Calculated properties

When a chlorine interstitial in Mn₃Fe₂Ge₃ (P6₃/mcm, hexagonal) is calculated with r2SCAN meta-GGA, the binding energy (BE) of one additional Cl atom is -0.84 eV, the ΔV_rel(Cl_i) is 23.3 Å^3 and the change in the cell's net magnetic moment due to a single chlorine interstitial is 1.98 μB.